Calculated properties

Formula  Space group  Case  Functional  Result  expt.
TlYS2  R-3m  on the lattice of KYS2  DFT (PBEsol)  wavenumber of the lowest-lying optical phonon at the Brillouin zone centre (negative if imaginary) 52.71 1/cm  -
Mg$_{2}$N$_{2}$Sr  P$\bar{3}$m1  under uniaxial strain of -1.6% in the [11$\bar{2}$0] direction  DFT (PBEsol)  wavenumber of the lowest-lying optical phonon at the Brillouin zone centre (negative if imaginary) 132.2 1/cm; Tr(κ$_{L}$)/3 at 300 K 9.938 W m⁻¹ K⁻¹; in-plane (⊥ c) lattice thermal conductivity at 300 K 11.38 W m⁻¹ K⁻¹; lattice thermal conductivity parallel to c (300 K) 7.058 W m⁻¹ K⁻¹; average lattice thermal conductivity of the isotopically pure crystal at 300 K 10.09 W m⁻¹ K⁻¹  -
ordered Ga$_{0.5}$Al$_{0.5}$P  P3m1  under uniaxial strain of +0.8% in the [0001] direction  GFN1-xTB (tight binding)  wavenumber of the lowest-lying optical phonon at the Brillouin zone centre (negative if imaginary) 82.36 1/cm  -
BaCu$_{2}$S$_{2}$  I4/mmm  under uniaxial strain of +2% in the [100] direction  DFT (PBEsol)  wavenumber of the lowest-lying optical phonon at the Brillouin zone centre (negative if imaginary) 74.08 1/cm  -
NaAgSe  P4/nmm  -  PET-OMat-S (machine-learned potential)  wavenumber of the lowest-lying optical phonon at the Brillouin zone centre (negative if imaginary) 50.37 1/cm  -
alpha-yttrium dicarbide  -  under uniaxial strain of -2% in the [001] direction  DFT (PBE)  wavenumber of the lowest-lying optical phonon at the Brillouin zone centre (negative if imaginary) 311.6 1/cm  -
Si$_{2}$TaV  P$\bar{6}$m2  -  MACE-MPA-0 (machine-learned potential)  wavenumber of the lowest-lying optical phonon at the Brillouin zone centre (negative if imaginary) 68.90 1/cm  -
Ga$_{2}$Ni  P$\bar{3}$m1  at the lattice parameters of NiAl$_{2}$  DFT (PBEsol)  wavenumber of the lowest-lying optical phonon at the Brillouin zone centre (negative if imaginary) 80.52 1/cm  -
AlRu$_{2}$Ta  P4/mmm  -  MACE-MPA-0 (machine-learned potential)  wavenumber of the lowest-lying optical phonon at the Brillouin zone centre (negative if imaginary) 136.3 1/cm  -
AlAsIn$_{2}$N$_{2}$  I$\bar{4}$m2  -  PET-OMAD-S (machine-learned potential)  wavenumber of the lowest-lying optical phonon at the Brillouin zone centre (negative if imaginary) 65.68 1/cm  -
ordered GaP$_{0.625}$As$_{0.375}$  Pm  -  PET-OMat-S (machine-learned potential)  wavenumber of the lowest-lying optical phonon at the Brillouin zone centre (negative if imaginary) 51.86 1/cm  -
β-tin(IV) nitride  -  -  PBE+D3(BJ)  wavenumber of the lowest-lying optical phonon at the Brillouin zone centre (negative if imaginary) -98.76 1/cm  -
antiperovskite Ti3InC  Pm-3m  on the lattice of Ti3AlC  DFT (LDA)  wavenumber of the lowest-lying optical phonon at the Brillouin zone centre (negative if imaginary) 180.3 1/cm  -
L12 LaPd3  Pm-3m  -1.2% biaxial strain in the (001) plane  PET-OMAD-S (machine-learned potential)  wavenumber of the lowest-lying optical phonon at the Brillouin zone centre (negative if imaginary) 86.97 1/cm  -
SeTeW  -  2D sheet, biaxial strain ε$_{∥}$ = +1%  Stillinger-Weber (force field)  wavenumber of the lowest-lying optical phonon at the Brillouin zone centre (negative if imaginary) 130.5 1/cm  -
GePtZr  F$\bar{4}$3m  -  DFT (LDA)  wavenumber of the lowest-lying optical phonon at the Brillouin zone centre (negative if imaginary) 181.1 1/cm  -
Al$_{4}$TaW  P4/mmm  -  PET-MAD-S 1.6 (machine-learned potential)  wavenumber of the lowest-lying optical phonon at the Brillouin zone centre (negative if imaginary) 113.5 1/cm  -
Ba$_{2}$LaO$_{6}$Ta  R$\bar{3}$  -  DFT (PBEsol)  wavenumber of the lowest-lying optical phonon at the Brillouin zone centre (negative if imaginary) 33.08 1/cm  -
C$_{2}$Ta$_{3}$Ti  P3m1  -  DFT (PBEsol)  wavenumber of the lowest-lying optical phonon at the Brillouin zone centre (negative if imaginary) 27.05 1/cm  -
TiO$_{2}$ (titania)  Pbcn  at the lattice parameters of SnO$_{2}$  DFT (PBE)  wavenumber of the lowest-lying optical phonon at the Brillouin zone centre (negative if imaginary) -203.7 1/cm; mean electronic dielectric constant ε$_{∞}$ 7.070; polarization-averaged long-wavelength refractive index 2.659  unstrained TiO2 (anatase, I41/amd): refractive index = 2.554 (at 589 nm); unstrained TiO2 (rutile, P42/mnm): electronic permittivity = 7
C$_{2}$HfNb  P$\bar{3}$m1  -  DFT (PBEsol)  wavenumber of the lowest-lying optical phonon at the Brillouin zone centre (negative if imaginary) 51.05 1/cm; phonon-limited in-plane resistivity ρ$_{ab}$ at 300 K 67.97 μΩ-cm; c-axis electron-phonon resistivity at 300 K 71.58 μΩ-cm; electron-phonon coupling constant λ 1.505; electron mean free path λ (300 K) 2.208 nm  -
AlBAs2  P-4m2  -  DFT (PBEsol)  wavenumber of the lowest-lying optical phonon at the Brillouin zone centre (negative if imaginary) 116.2 1/cm; lattice thermal conductivity parallel to c (300 K) 61.23 W m⁻¹ K⁻¹  -
Ge$_{3}$W$_{2}$  I4/mmm  -  DFT (PBEsol)  wavenumber of the lowest-lying optical phonon at the Brillouin zone centre (negative if imaginary) 90.49 1/cm  -
SnZnSe2  P-4m2  -  DFT (PBEsol)  wavenumber of the lowest-lying optical phonon at the Brillouin zone centre (negative if imaginary) 35.31 1/cm  -
CaCN$_{2}$ (calcium carbodiimide)  R$\bar{3}$m  -  WC  wavenumber of the lowest-lying optical phonon at the Brillouin zone centre (negative if imaginary) 254.7 1/cm  -
BiGaN$_{2}$  P$\bar{4}$m2  -  PET-MAD-S 1.6 (machine-learned potential)  wavenumber of the lowest-lying optical phonon at the Brillouin zone centre (negative if imaginary) 126.6 1/cm  -
CrB-type niobium monoboride  -  -  SevenNet-0 (machine-learned potential)  wavenumber of the lowest-lying optical phonon at the Brillouin zone centre (negative if imaginary) 131.0 1/cm  -
Si (elemental silicon)  -  2D sheet  GFN1-xTB (tight binding)  wavenumber of the lowest-lying optical phonon at the Brillouin zone centre (negative if imaginary) -104.1 1/cm  -
HfNbCSi  P4/mmm  -  PET-OMat-S (machine-learned potential)  wavenumber of the lowest-lying optical phonon at the Brillouin zone centre (negative if imaginary) -77.67 1/cm  -
ScInN2  P3m1  -  PET-OMat-S (machine-learned potential)  wavenumber of the lowest-lying optical phonon at the Brillouin zone centre (negative if imaginary) 121.3 1/cm  -
C15 V$_{2}$Zr  -  at the lattice parameters of ZrMo$_{2}$  DFT (r2SCAN)  wavenumber of the lowest-lying optical phonon at the Brillouin zone centre (negative if imaginary) -143.0 1/cm  -
GeS  R3m  -  DFT (PBEsol)  wavenumber of the lowest-lying optical phonon at the Brillouin zone centre (negative if imaginary) 88.79 1/cm  -